Calculated properties

| crystal | space group | case | functional | remark | result | experiment |
|---|---|---|---|---|---|---|
| Li<sub>2</sub>HfI<sub>6</sub> | P-31m, No. 162 | - | DD-r2SCANH with spin-orbit coupling | - | DD-r²SCANH direct–fundamental gap difference E<sub>g</sub>,dir − E<sub>g</sub> 0.17 eV | - |
| YPt4Be4 | P4/nmm | - | r²SCAN | - | formation energy per atom -0.91 eV per atom | - |
| Cs<sub>2</sub>CaMgCl<sub>6</sub> | Fm-3m, No. 225 | - | HSE06 | - | calculated band gap 6.84 eV | - |
| GaAs | - | ε<sub>biax</sub> = +4.5% in the (001) plane | PBEsol on HSE06 bands + SOC | - | orientation-averaged electron mobility at room temperature 13380 cm2/V·s; average electron mobility in the strained plane at room temperature 12160 cm2/V·s; 300 K electron mobility, perpendicular to the plane of strain 15820 cm2/V·s; directionally averaged hole mobility at room temperature 1699 cm2/V·s; average hole mobility in the strained plane at room temperature 924.1 cm2/V·s; hole mobility perpendicular to the strained plane at room temperature 3248 cm2/V·s | unstrained GaAs (F-43m): hole mobility 400 cm²/(V s) (low field); unstrained GaAs (zinc blende, F-43m): electron mobility 0.85 m²/(V s), or 8500 cm²/(V s) (298 K) |
| Pr<sub>2</sub>Ni<sub>2</sub>I | P6<sub>3</sub>/mmc, No. 194 | - | r²SCAN | 4f moments left out; the magnetic order is undecided | net spin moment 0.02 μB per atom | - |
| sphalerite (ZnS) | - | under 5 GPa | PBEsol | doubtful | directionally averaged linear coefficient of thermal expansion (CTE) at room temperature 3.711 ppm/°C | ZnS (F-43m) at ambient pressure: linear thermal expansion coefficient 7 10⁻⁶/K (300 K, multispectral grade) |
| Nb<sub>5</sub>Ge<sub>2</sub>B | I4/mcm, No. 140 | - | r²SCAN | - | volume 15.5 Å³ per atom | - |
| Y<sub>2</sub>InGe<sub>2</sub> | P4/mbm, No. 127 | - | PBE | - | formation energy per atom -0.73 eV per atom | - |
| CaGaGe | P-6m2 | - | r²SCAN | - | mass per unit volume 4.55 g/cm³; energy above the lowest-energy combination of other phases 47 meV atom⁻¹; cohesive energy E<sub>c</sub> 3.51 eV per atom; total density of states (TDOS) at E<sub>F</sub> 0.30 per eV per atom | - |
| BaInSn | P6<sub>3</sub>/mmc, No. 194 | - | r²SCAN | - | mass per unit volume 5.87 g/cm³; energy above the lowest-energy combination of other phases -27 meV atom⁻¹; cohesive energy E<sub>c</sub> 3.27 eV per atom; total density of states (TDOS) at E<sub>F</sub> 0.21 per eV per atom | - |
| Ca<sub>2</sub>MnPCl<sub>3</sub> | P3m1, No. 156 | - | r²SCAN | - | mass per unit volume 2.52 g/cm³; cohesive energy E<sub>c</sub> 4.19 eV per atom | - |
| TiVNi<sub>2</sub>Si<sub>2</sub> | P2<sub>1</sub>/m, No. 11 | - | r²SCAN | - | bulk elastic modulus 185 GPa | - |
| Ag2CoCl6 | P-1 | - | r2SCAN+U | - | volume 24.2 Å³ per atom | - |
| TaTiMo<sub>2</sub> | P2/m, No. 10 | - | EAM (force field) | - | bulk elastic modulus 196 GPa | - |
| LiMnCrF6 | P42nm | - | r2SCAN+U | - | maximum altermagnetic spin splitting 0.22 eV; mean altermagnetic band splitting 0.039 eV; E(lowest non-altermagnetic order) − E(lowest altermagnetic order) 0.5 meV per magnetic atom | - |
| Na<sub>3</sub>Hg | Fm-3m, No. 225 | - | PBE | - | volume 29.1 Å³ per atom | - |
| TlPbSnTe<sub>3</sub> | P3m1, No. 156 | - | anisotropic Eliashberg theory in PBEsol | - | anisotropic Eliashberg T<sub>c</sub> 3.8 K | - |
| KTh<sub>2</sub>S<sub>4</sub>Cl | I4/mcm, No. 140 | - | HSE06+D3 | - | net spin moment 0.00 μB per atom | - |
| CoZnGe | Imm2, No. 44 | - | r²SCAN | - | formation energy per atom -0.05 eV per atom | - |
| Rb2Bi2(SeO3)3F2 | Cm | - | r²SCAN | - | net spin moment 0.00 μB per atom | - |
| Ni<sub>2</sub>GeSi(010) slab | P2<sub>1</sub>/m, No. 11 | film thickness 3.4 Å | r²SCAN | doubtful | N(E) within ~0.2 eV of E<sub>F</sub> 0.269 states/eV per atom | - |
| GaB<sub>2</sub>Al<sub>3</sub>N<sub>6</sub> | P31m, No. 157 | neutral Ga on the B site (Ga<sub>B</sub>), supercell of 36 atoms | HSE06@PBE | - | calculated widest DOS gap near the Fermi level E<sub>F</sub> 5.270 eV; calculated HOMO-LUMO gap 5.270 eV | - |
| Mg<sub>2</sub>GeSiN<sub>4</sub> | Pc, No. 7 | - | PBEsol | doubtful: it includes the strain energy of another functional's geometry | formation energy per atom -1.01 eV per atom | - |
| ZrOSe | R-3m | - | r2SCAN+rVV10 | - | net spin moment 0.00 μB per atom | - |